crystal, space group, case, method, work function [eV]
HfCuGeAs, P4/nmm, (110) surface, r²SCAN, 4.27
tetragonal W₃MoCr₂(101) surface, "P4/mmm, no. 123", 8.7 Å film, r²SCAN+rVV10, 4.28
rhombohedral Hf₂MnFe₃(0001) surface, "R3̄m, no. 166", "terminated by a half-occupied layer of Hf, with Mn beneath", r²SCAN, 4.04
rhombohedral Ti₅Al₂C₃(101̄1) surface, "R3̄m, no. 166", "terminated by a half-occupied layer of Ti, with Al, Ti and Ti beneath", r²SCAN, 3.58